DFT results

Formula, Space group, System, Theory, Result
Ba3OS2, P-3m1, +0.8% uniaxial strain along [1-100], HSE06, "calculated smallest direct gap 3.205 eV; energy relative to the unstrained cell 0.222 meV/atom; uniaxial stress, positive in tension 0.312 GPa"
rhombohedral LaNbO6Sr2, R-3, -, PBEsol, calculated smallest direct gap 3.555 eV